| Crystal | Space group | Method | Result |
|---|---|---|---|
| Nb2Si | P-62m | r²SCAN | shear modulus 69.1 GPa; Young's modulus 185 GPa; Poisson ratio 0.34; density 7.19 g/cm³; hydrostatic bulk modulus 194 GPa; universal anisotropy index 0.69 |
| HgAgAsS₃ | #9 | r²SCAN | largest Pockels coefficient 19.7 pm/V; largest n3r 403 pm/V; largest n3r over the permittivity along the field 16.8 pm/V |